Ba₂CoGa [#160] | rev-vdW-DF2 (remark: doubtful: the differences between the cells may be largely numerical noise or rounding; without LO-TO splitting) | highest Γ-point phonon frequency 185 cm⁻¹
Sc₃AsO₇ [#20] | r2SCAN (remark: without LO-TO splitting) | highest Γ-point phonon frequency 872 cm⁻¹
ordered CdSe₀.₆Te₀.₄ [#44], on the lattice of Hg5Se3Te2 | Stillinger-Weber (force field) (remark: without LO-TO splitting) | highest Γ-point phonon frequency 246 cm⁻¹
TiRuP [#189] | r2SCAN (remark: without LO-TO splitting) | highest Γ-point phonon frequency 408 cm⁻¹